Computed values

TaZn [Cmme] by r2SCAN meta-GGA -> energy of formation 0.0 eV/atom
FeNi3Rh2 [C2/m] by r2SCAN meta-GGA -> volume 12 Å³/atom
LiAgGeF6 [P-31c] by r2SCAN meta-GGA -> electron density of states mass 0.59 m_e, effective density of conduction states at 300 K 1.1e+19 per cm³, distance to the next conduction band 1.31 eV, hole mass 5.5 m_e, hole density of states mass 19 m_e, effective density of valence states at 300 K 2.1e+21 per cm³
vacancy-ordered double perovskite Cs2TeCl6 by r2SCAN+rVV10 -> electrons per atom (filled shells, Cs 5p) 6.0, band centre from the valence band top (filled shells, Cs 5p) -6.68 eV, electrons per atom (filled shells, Te 5s) 2.0, band centre from the valence band top (filled shells, Te 5s) -10.50 eV, electrons per atom (filled shells, Te 5p) 2.6, electrons per atom (filled shells, Cl 3p) 5.5
AgSnO(PO4) [C2/c], C_{O}, 8f lattice site located at 0.18, 0.42, 0.9 by r2SCAN with HSE06 band edges -> zero phonon line (hole capture at charge -1) 2.02 eV, relaxation energy (hole capture at charge -1) 0.68 eV, mean phonon energy (hole capture at charge -1) 57 meV, lower bound on the Huang Rhys factor (hole capture at charge -1) 12.0, classical barrier to nonradiative capture (hole capture at charge -1) 0.65 eV, emission peak if radiative (hole capture at charge -1) 1.34 eV
TiPd2Au [P4/mmm] by r2SCAN meta-GGA -> permittivity at 633 nm (ε1) 13, permittivity at 633 nm (ε2) 30
Ba8ZrTi7O24 [I4mm], holes by HSE06+SOC -> highest power factor over relaxation time (300 K) 13 ×10¹⁰ W/(m K² s), highest power factor over relaxation time (600 K) 25 ×10¹⁰ W/(m K² s), highest power factor over relaxation time (900 K) 33 ×10¹⁰ W/(m K² s)
Sc7Ru2Te2 [Imm2] by r2SCAN meta-GGA -> volume 22 Å³/atom
Hf3Sc3Ru4Ir2 [P4/mmm] by r2SCAN-L -> density of states within about 0.4 eV of the Fermi level 0.288 states/eV per atom
MoO3 [Pc] by r2SCAN meta-GGA -> net moment 0.0 μB/atom
Co6BSn2 [Fm-3m] by DFT (PBEsol) -> density of states within about 0.4 eV of the Fermi level 1.141 states/eV per atom, spin polarisation near the Fermi level -5.49 %, shear modulus (Hill average) 107.9 GPa, Young's modulus (Hill average) 274.4 GPa, elastic constant C11 324.3 GPa, elastic constant C12 138.9 GPa
hexagonal Zr5Ge3(10-10)/half-Heusler YPtSb(110) contact by r2SCAN+rVV10 with HSE06 band edges (remark: this method failed a lab check: a barrier's change between two metals on one substrate) -> electron barrier 0.755 eV, hole barrier -0.112 eV